{"compound": "Na3SmBr6", "space_group": "R-3", "system": "interstitial Sm", "method": "HSE", "remark": "4f levels left out", "E(0/-1) - E_VBM [eV]": 5.35, "E_CBM - E(0/-1) [eV]": 0.23}
{"compound": "cesium thallium lead antimonide CsTlPb2Sb2", "space_group": "P-3m1", "method": "r²SCAN+rVV10", "mean atomic volume [Å³/atom]": 36}
{"compound": "hafnium niobium nitride HfNb2N", "space_group": "P4/nmm", "system": "ε_biax = +1% in the (001) plane", "method": "r²SCAN", "remark": "doubtful: the average over energy may be far from the value at the Fermi level itself, and can even change the other way", "DOS within ~0.2 eV of EF [states/eV per atom]": 0.699}
{"compound": "Nb-Ru-Cu compound Nb2RuCu3", "space_group": "P63/mmc", "method": "GGA-PBEsol", "lowest Γ-point phonon frequency excluding acoustic modes (imaginary reported as negative) [cm^-1]": 79.83}
{"compound": "NaTi2V3O12", "space_group": "R-3c", "method": "r²SCAN+SOC", "magnitude of the valence-band spin splitting [meV]": 0.00, "valence-band spin-splitting strength αv [eV Å]": 0.00, "spin-splitting energy ΔE (CB) [meV]": 0.00, "k-linear conduction-band spin-splitting coefficient [eV Å]": 0.00}
{"compound": "Sr-Ni-Zn compound SrNi2Zn2", "space_group": "I4/mmm", "method": "r²SCAN", "heat of formation [eV per atom]": -0.1}
{"compound": "α-quartz SiO2", "space_group": "P3221", "system": "C on O's site next to interstitial Cu", "method": "r²SCAN", "E(+2/+1) - E_VBM [eV]": 0.28, "E(+1/0) - E_VBM [eV]": 2.31, "E(0/-1) - E_VBM [eV]": 4.58}
{"compound": "CuAu-I ordered In0.5Ga0.5As", "system": "As vacancy defect (Vac_As), at the allowed chemical potentials that minimize its formation energy", "method": "r²SCAN+rVV10 with HSE06 band edges", "formation energy at the VBM for charge state +3 [eV]": 2.17, "formation energy at the VBM for charge state +2 [eV]": 1.99, "formation energy at the VBM for charge state +1 [eV]": 1.38, "formation energy at the VBM for charge state 0 [eV]": 2.08, "formation energy at the VBM for charge state -1 [eV]": 2.89}
{"compound": "Sr-Ca-Au-In compound SrCaAu2In4", "space_group": "Amm2", "method": "r²SCAN", "400–700 nm absorption cross section per volume of a sphere in water in the small-particle limit [μm²/μm³]": 13, "700–1350 nm absorption cross section per volume of a sphere in water in the small-particle limit [μm²/μm³]": 5.6}
{"compound": "hafnium gallium antimonide HfGaSb", "space_group": "P4/nmm", "method": "r²SCAN+rVV10", "heat of formation [eV per atom]": -0.4}
{"compound": "AgCuZnSiTe4", "space_group": "I-4", "system": "holes", "method": "HSE06+SOC", "Seebeck coefficient S at T = 900 K and doping concentration 1e+18 cm⁻³ [μV/K]": 437, "Seebeck coefficient S at T = 900 K and doping concentration 1e+19 cm⁻³ [μV/K]": 402, "Seebeck coefficient S at T = 900 K and doping concentration 1e+20 cm⁻³ [μV/K]": 226, "Seebeck coefficient S at T = 900 K and doping concentration 1e+21 cm⁻³ [μV/K]": 98}
{"compound": "potassium copper sulfide KCu3S2", "space_group": "C2/m", "method": "LAK", "heat of formation [eV per atom]": -0.6}
{"compound": "Hf2N", "space_group": "P42/mnm", "method": "r²SCAN", "lattice parameter along the a axis [angstrom]": 5.327, "cell parameter along the c axis [angstrom]": 3.249, "ρ_calc [g/cm³]": 13.37, "⟨dNN⟩ [angstrom]": 2.226, "average distance d_avg from Hf to the 3 nearest atoms [angstrom]": 2.234}
{"compound": "indium monosulfide (InS)", "space_group": "Pnnm", "system": "+1% equibiaxial strain in (001), other strain components zero", "method": "GGA-PBEsol", "lowest Γ-point phonon frequency excluding acoustic modes (imaginary reported as negative) [cm^-1]": 41.62, "one-third of the trace of the high-frequency dielectric tensor": 10.34, "direction-averaged n(0)": 3.215}
{"compound": "Y4CuTe3", "space_group": "Cmmm", "method": "r²SCAN+rVV10", "position of the reflectivity dip [nm]": 510, "minimum reflectance of the dip [%]": 23}
{"compound": "nickel aluminum selenide Ni5Al4Se12", "space_group": "P2/m", "method": "r²SCAN+rVV10", "remark": "the magnetic order is undecided", "magnetic moment [μ_B/atom]": 0.2}
{"compound": "lithium magnesium nickel fluoride Li2MgNiF6", "space_group": "R3", "method": "r²SCAN+U", "TCW [K]": 0.007}
{"compound": "barium hexafluorostannate (BaSnF6)", "space_group": "Fm-3m", "system": "ε_biax = +0.8% in the (001) plane", "method": "r²SCAN", "remark": "without LO-TO splitting", "ω_max(Γ) [cm^-1]": 594}
{"compound": "Immm Li2PdO2(001) on I-42m Zr3GeO8(101)", "method": "r²SCAN+rVV10", "ideal work of separation [J/m2]": 1.97, "smallest cross-interface atomic separation [angstrom]": 1.86, "interface dipole Δ [eV]": -0.922}
{"compound": "Sr-Rh-Au-Ga compound SrRhAuGa2", "space_group": "P4/nmm", "system": "(110)-oriented surface, t_film = 4.4 Å", "method": "rev-vdW-DF2", "electron work function [eV]": 4.0}
{"compound": "AcGaHfO5", "space_group": "C2/c", "method": "r²SCAN shifted to the HSE06 gap", "direct-transition absorption onset at α = 1 × 10⁴ cm⁻¹ [eV]": 5.65, "computed absorption onset energy minus bandgap [eV]": 0.11, "direct-transition absorption onset at α = 10 × 10⁴ cm⁻¹ [eV]": 6.66, "α at 589 nm (direct transitions only) [per μm]": 0.00, "ideal solar cell efficiency η (thickness L = 0.5 μm, direct absorption) [%]": 0.0}
{"compound": "Ca-Ag-Zn compound Ca3Ag8Zn", "space_group": "R3m", "method": "r²SCAN", "mean atomic volume [Å³/atom]": 21}
{"compound": "δ-niobium nitride", "system": "dilute-limit Se incorporation", "method": "r²SCAN", "remark": "it replaces N", "enthalpy of dissolution per solute atom at saturation [eV]": 3.21, "misfit volume ΔV [Å³ per solute atom]": 16.2}
{"compound": "lanthanum iron silicide LaFeSi3", "space_group": "I4mm", "method": "HSE12s", "computed electronic band gap [eV]": 0.0}
{"compound": "Y-Rh-Pt compound Y5Rh4Pt", "space_group": "P4/mmm", "method": "r²SCAN", "L*": 74, "redness (a*)": 5, "CIELAB yellow-blue coordinate b*": 14, "C*ab": 15}
{"compound": "scandium rhodium iridium boride ScRhIr2B", "space_group": "P4/mmm", "method": "r²SCAN", "remark": "metallic, and in good metals electrons carry most of the heat", "B/G": 1.98, "longitudinal elastic wave velocity (vl) [km/s]": 5.58, "transverse wave speed cT [km/s]": 3.07, "average sound velocity [km/s]": 3.42, "Debye temperature (ΘD) [K]": 423, "κL,min [W/(m K)]": 1.1}
{"compound": "francium copper vanadium sulfide Fr2CuVS4", "space_group": "Fddd", "method": "r²SCAN+rVV10", "S quadrupolar coupling magnitude [MHz]": 5.69, "highest zero-field quadrupole resonance frequency of the S nuclei [MHz]": 3.15}
{"compound": "Mg-Hf-Zr-In compound Mg3Hf5ZrIn3", "space_group": "P-1", "method": "PET-OMAD-S (machine-learned potential)", "heat of formation [eV per atom]": -0.1}
{"compound": "Mo3 Se5 Te1", "space_group": "Cm", "method": "HSE06+D3(BJ)", "remark": "doubtful: it includes the strain energy of another functional's geometry", "heat of formation [eV per atom]": -0.7}
{"compound": "copper mercury aluminum sulfide CuHg2AlS4", "space_group": "I-4", "method": "r²SCAN", "ρ_calc [g/cm³]": 5.90, "energy relative to the most stable decomposition products [meV/atom]": 16, "atomization energy per atom [eV per atom]": 3.12}
{"compound": "niobium-germanium (Nb3Ge)", "space_group": "P42/n", "system": "nonmagnetic calculation", "method": "r²SCAN", "bulk modulus B [GPa]": 185}
{"compound": "ordered PdSe0.5S1.5", "space_group": "P21", "system": "As substituting for Se (As_Se), substituted fraction x = 1/4", "method": "rVV10", "DOS within ~0.4 eV of EF [states/eV per atom]": 0.292}